Simulation summary

crystal; symmetry; system; theory; remark; result
monoclinic silver antimony sulfide; No. 15; Sb_Ag, site 4e at 0 0.49 0.25, in the growth that favours it most; r2SCAN with HSE06 band edges; -; "formation energy with Fermi level at valence band top (charge +2) -0.84 eV; formation energy with Fermi level at valence band top (charge +1) 0.36 eV; formation energy with Fermi level at valence band top (charge 0) 1.32 eV; formation energy with Fermi level at valence band top (charge -1) 2.96 eV; formation energy with Fermi level at valence band top (charge -2) 4.61 eV"
SbSe2; No. 12; O_Se, site 4i at 0.35 0 0.4, in the growth that favours it most; r2SCAN+rVV10 with HSE06 band edges; -; "formation energy with Fermi level at valence band top (charge 0) 0.73 eV; formation energy with Fermi level at valence band top (charge -2) 3.45 eV"
Ge3F8; No. 14; H_i, in the growth that favours it most; r2SCAN+rVV10 with HSE06 band edges; -; "formation energy with Fermi level at valence band top (charge +1) -1.55 eV; formation energy with Fermi level at valence band top (charge -1) 4.86 eV"
YScO2Se; P21/m; Zr on Y's site, in the growth that favours it most; r2SCAN with HSE06 band edges; further charges may be stable; "formation energy with Fermi level at valence band top (charge +1) -1.86 eV; formation energy with Fermi level at valence band top (charge 0) 0.71 eV; formation energy with Fermi level at valence band top (charge -1) 4.19 eV"
AgZn2AlSe4; No. 121; N_Se, in the growth that favours it most; r2SCAN with HSE06 band edges; further charges may be stable; "formation energy with Fermi level at valence band top (charge +1) 3.85 eV; formation energy with Fermi level at valence band top (charge 0) 3.40 eV; formation energy with Fermi level at valence band top (charge -1) 3.77 eV"
ordered Cd0.75Zn0.25S; No. 215; Li_Zn, in the growth that favours it most; r2SCAN with HSE06 band edges; -; "formation energy with Fermi level at valence band top (charge +1) 1.03 eV; formation energy with Fermi level at valence band top (charge 0) 1.24 eV; formation energy with Fermi level at valence band top (charge -1) 1.49 eV"
YZnAsO; No. 129; F_O, in the growth that favours it most; r2SCAN with HSE06 band edges; further charges may be stable; "formation energy with Fermi level at valence band top (charge +1) -0.33 eV; formation energy with Fermi level at valence band top (charge -1) 3.23 eV"
InAsSe3; No. 36; Sn_In, in the growth that favours it most; r2SCAN+rVV10 with HSE06 band edges; further charges may be stable; "formation energy with Fermi level at valence band top (charge +1) -0.37 eV; formation energy with Fermi level at valence band top (charge 0) 0.55 eV; formation energy with Fermi level at valence band top (charge -1) 1.34 eV"
Zn4P6ON12; No. 217; O_N, in equilibrium with the phases into which the crystal would decompose; r2SCAN with HSE06 band edges; -; "formation energy with Fermi level at valence band top (charge +1) -1.70 eV; formation energy with Fermi level at valence band top (charge 0) 2.00 eV; formation energy with Fermi level at valence band top (charge -1) 6.34 eV"
arsenopyrite-type RhP2; P21/c; interstitial H, in the growth that favours it most; r2SCAN with HSE06 band edges; further charges may be stable; "formation energy with Fermi level at valence band top (charge +1) 1.33 eV; formation energy with Fermi level at valence band top (charge 0) 2.05 eV; formation energy with Fermi level at valence band top (charge -1) 2.60 eV"
AgMg2AlSe4; No. 121; Si_Al, in the growth that favours it most; r2SCAN+rVV10 with HSE06 band edges; -; "formation energy with Fermi level at valence band top (charge +1) -0.68 eV; formation energy with Fermi level at valence band top (charge -1) 4.35 eV"
hafnium nickel tin half-Heusler; -; Ge_Sn, in the growth that favours it most; r2SCAN with HSE06 band edges; -; formation energy with Fermi level at valence band top (charge 0) 0.22 eV
Zn3In2Se6; No. 146; Mg_In, site 3a at 0 0 0.16, in the growth that favours it most; r2SCAN+rVV10 with HSE06 band edges; further charges may be stable; "formation energy with Fermi level at valence band top (charge 0) 0.95 eV; formation energy with Fermi level at valence band top (charge -1) 1.36 eV"
BaCa2MgSi2O8; No. 147; V_Mg, in the growth that favours it most; r2SCAN with HSE06 band edges; -; "formation energy with Fermi level at valence band top (charge +2) 3.30 eV; formation energy with Fermi level at valence band top (charge -1) 5.26 eV; formation energy with Fermi level at valence band top (charge -2) 7.01 eV"
Ac3Si2S8I; No. 15; V_I, in the growth that favours it most; r2SCAN+rVV10 with HSE06 band edges; -; "formation energy with Fermi level at valence band top (charge +1) -1.38 eV; formation energy with Fermi level at valence band top (charge 0) 2.01 eV; formation energy with Fermi level at valence band top (charge -1) 4.51 eV"
Ru2Si3 (ruthenium sesquisilicide); No. 60; B_Si, site 8d at 0.18 0.06 0.59, in the growth that favours it most; r2SCAN with HSE06 band edges; -; "formation energy with Fermi level at valence band top (charge 0) 1.56 eV; formation energy with Fermi level at valence band top (charge -1) 1.56 eV"